First-principles data

Compound, measured, Theory, Remark, Result
cubic GaAs(110)/rhombohedral AlF3(10-14) junction, -, r²SCAN+rVV10 with HSE06 band edges, -, valence-band edge of GaAs above that of AlF3 7.30 eV; conduction-band edge of GaAs above that of AlF3 -2.14 eV
tetragonal Cu2ZnGeS4(110)/tetragonal InGaSb2(100) [zincblende (110)] junction, -, r²SCAN+rVV10 with HSE06 band edges, -, valence-band edge of Cu2ZnGeS4 above that of InGaSb2 -0.74 eV; conduction-band edge of Cu2ZnGeS4 above that of InGaSb2 0.81 eV
R-3 ZnSnF6(01-12) on P63mc GaN(11-20), -, r²SCAN+rVV10 with HSE06 band edges, -, valence-band edge of ZnSnF6 above that of GaN -2.51 eV; conduction-band edge of ZnSnF6 above that of GaN 0.619 eV
TiO2(100) [P42/mnm]/tetragonal CaO2(001) junction, -, r²SCAN+rVV10 with HSE06 band edges, -, valence-band edge of TiO2 above that of CaO2 -0.622 eV; conduction-band edge of TiO2 above that of CaO2 -2.36 eV
rhombohedral RbLaO2(10-14)/cubic CdTe(110) junction, -, r²SCAN+rVV10 with HSE06 band edges, -, valence-band edge of RbLaO2 above that of CdTe -0.825 eV; conduction-band edge of RbLaO2 above that of CdTe 2.63 eV
P63/mmc BN(0001) on P-4m2 AlInAs2(100) [zincblende (110)], -, r²SCAN+rVV10 with HSE06 band edges, -, valence-band edge of BN above that of AlInAs2 -1.33 eV; conduction-band edge of BN above that of AlInAs2 2.78 eV
rhombohedral KNdS2(10-14)/cubic BaSnO3(110) junction, -, r²SCAN+rVV10 with HSE06 band edges, 4f levels left out, valence-band edge of KNdS2 above that of BaSnO3 2.14 eV; conduction-band edge of KNdS2 above that of BaSnO3 2.63 eV
cubic ZrO2(111)/β-SiB3(110) junction, -, r²SCAN+rVV10 with HSE06 band edges, -, valence-band edge of ZrO2 above that of SiB3 -3.65 eV; conduction-band edge of ZrO2 above that of SiB3 -0.845 eV
cubic ZnS(100)/rosiaite-type PbSb2O6(10-12) junction, -, r²SCAN+rVV10 with HSE06 band edges, -, valence-band edge of ZnS above that of PbSb2O6 0.773 eV; conduction-band edge of ZnS above that of PbSb2O6 0.962 eV
"Fm-3m Li3Sb(111) on R-3c Al2O3(01-12), fit 2", -, r²SCAN+rVV10 with HSE06 band edges, -, valence-band edge of Li3Sb above that of Al2O3 5.01 eV; conduction-band edge of Li3Sb above that of Al2O3 -2.16 eV
cubic Cu3TaSe4(110)/hexagonal MoSe2(0001) junction, -, r²SCAN+rVV10 with HSE06 band edges, -, valence-band edge of Cu3TaSe4 above that of MoSe2 0.489 eV; conduction-band edge of Cu3TaSe4 above that of MoSe2 1.48 eV
hexagonal WSe2(0001)/monoclinic Nb2O5(100) junction, -, r²SCAN+rVV10 with HSE06 band edges, -, valence-band edge of WSe2 above that of Nb2O5 3.50 eV; conduction-band edge of WSe2 above that of Nb2O5 0.813 eV
"F-43m AlSb(100) on F-43m GaSb(100), fit 2", "the interface of GaSb with AlSb: valence band offset 0.42 eV (in size, AlSb grown on GaSb)", r²SCAN+rVV10 with dielectric-dependent hybrid r²SCAN band edges, -, valence-band edge of AlSb above that of GaSb -0.52 eV
rock-salt MgO(100)/rhombohedral GeSb2Te4(0001) junction, -, r²SCAN+rVV10 with HSE06 band edges, -, valence-band edge of MgO above that of GeSb2Te4 -1.73 eV; conduction-band edge of MgO above that of GeSb2Te4 4.74 eV
"cubic SrS(100)/cubic SrZrO3(100) junction, lattice match 3", -, r²SCAN+rVV10 with HSE06 band edges, -, valence-band edge of SrS above that of SrZrO3 0.951 eV; conduction-band edge of SrS above that of SrZrO3 -0.481 eV
tetragonal CuAlSe2(110)/cubic AlAs(110) junction, -, r²SCAN+rVV10, -, valence-band edge of CuAlSe2 above that of AlAs 0.21 eV
"Fm-3m Li2S(110) on Fd-3m Ge(110), fit 2", -, r²SCAN+rVV10 with HSE06 band edges, -, valence-band edge of Li2S above that of Ge -3.15 eV; conduction-band edge of Li2S above that of Ge 0.499 eV
orthorhombic Rb2PtS2(011)/rhombohedral MgCN2(01-12) junction, -, r²SCAN+rVV10 with HSE06 band edges, -, valence-band edge of Rb2PtS2 above that of MgCN2 2.09 eV; conduction-band edge of Rb2PtS2 above that of MgCN2 -0.526 eV
half-Heusler ZrCoBi(100)/cubic NaF(100) junction, -, r²SCAN+rVV10 with HSE06 band edges, -, valence-band edge of ZrCoBi above that of NaF 5.05 eV; conduction-band edge of ZrCoBi above that of NaF -2.49 eV
I4/mmm Sr2TiO4(001) on Pa-3 PtP2(100), -, r²SCAN+rVV10 with HSE06 band edges, -, valence-band edge of Sr2TiO4 above that of PtP2 -2.98 eV; conduction-band edge of Sr2TiO4 above that of PtP2 -1.20 eV
"γ-AgI(110)/tetragonal HgCdTe2(112) [zincblende (110)] junction, lattice match 3", -, r²SCAN+rVV10, not checked against measurements, valence-band edge of AgI above that of HgCdTe2 -0.16 eV; conduction-band edge of AgI above that of HgCdTe2 1.34 eV
"fluorite CaF2(111)/cubic AlP(111)B junction, lattice match 3", -, r²SCAN+rVV10 with HSE06 band edges, -, valence-band edge of CaF2 above that of AlP -4.52 eV; conduction-band edge of CaF2 above that of AlP 2.71 eV
"Fm-3m Li2S(110) on P-4m2 AlInP2(112) [zincblende (110)], fit 4", -, r²SCAN+rVV10 with HSE06 band edges, -, valence-band edge of Li2S above that of AlInP2 -1.32 eV; conduction-band edge of Li2S above that of AlInP2 0.819 eV
"cubic NaCl(100)/cubic CsAu(110) junction, lattice match 3", -, r²SCAN+rVV10 with HSE06 band edges, -, valence-band edge of NaCl above that of CsAu -3.96 eV; conduction-band edge of NaCl above that of CsAu 1.66 eV
kesterite Cu2ZnGeTe4(001)/monoclinic Ga2O3(100) junction, -, r²SCAN+rVV10 with HSE06 band edges, -, valence-band edge of Cu2ZnGeTe4 above that of Ga2O3 3.19 eV; conduction-band edge of Cu2ZnGeTe4 above that of Ga2O3 -0.590 eV
"cubic AlAs(110)/tetragonal ZnSiAs2(110) junction, lattice match 2", -, r²SCAN+rVV10 with HSE06 band edges, not checked against measurements, valence-band edge of AlAs above that of ZnSiAs2 -0.41 eV; conduction-band edge of AlAs above that of ZnSiAs2 -0.13 eV
rhombohedral TlBiS2(0001)/hexagonal MnTe(0001) junction, -, r²SCAN+rVV10 with HSE06 band edges, -, valence-band edge of TlBiS2 above that of MnTe 0.26 eV
orthorhombic Sr2Ta2O7(010)/cubic InP(100) junction, -, r²SCAN+rVV10 with HSE06 band edges, -, valence-band edge of Sr2Ta2O7 above that of InP -2.85 eV; conduction-band edge of Sr2Ta2O7 above that of InP 0.126 eV
orthorhombic Bi2TeO6(010)/cubic BeSe(110) junction, -, r²SCAN+rVV10 with HSE06 band edges, -, valence-band edge of Bi2TeO6 above that of BeSe -1.62 eV; conduction-band edge of Bi2TeO6 above that of BeSe -1.99 eV
rock-salt NiO(100)/TiO2(100) [P42/mnm] junction, -, r²SCAN+rVV10 with HSE06 band edges, -, valence-band edge of NiO above that of TiO2 0.75 eV; conduction-band edge of NiO above that of TiO2 2.01 eV
cubic InAs(110)/zinc-blende AlSb(110) junction, "the interface of AlSb with InAs: conduction band offset 1.35 eV (AlSb's edge is the higher, InAs Gamma minimum to AlSb X minima); the interface of InAs with AlSb: valence band offset 0.11 eV (AlSb's edge is the higher, 300 K)", r²SCAN+rVV10 with HSE06 band edges, -, valence-band edge of InAs above that of AlSb -0.16 eV; conduction-band edge of InAs above that of AlSb -1.42 eV
"Pm-3m KZnF3(110) on Pnma La2TiO5(001), fit 2", -, r²SCAN+rVV10 with HSE06 band edges, -, valence-band edge of KZnF3 above that of La2TiO5 -1.79 eV; conduction-band edge of KZnF3 above that of La2TiO5 -0.507 eV